Within HSE, hexagonal TaMoPt6 [P-6m2, no. 187] (remark: doubtful: it includes the strain energy of another functional's geometry) is found to have a formation enthalpy of -0.6 eV/atom.
Within LAK, triclinic Be4Br6ICl [P1, no. 1] (remark: doubtful: it includes the strain energy of another functional's geometry) is found to have a formation enthalpy of -1.2 eV/atom.
tetragonal BaCoSn3 [I4mm, no. 107] was studied in r²SCAN, where its formation enthalpy equals -0.3 eV/atom.
Within PET-OMat-S (machine-learned potential), Ag2Al3 [I4/mmm] is found to have a formation enthalpy of 0.0 eV/atom.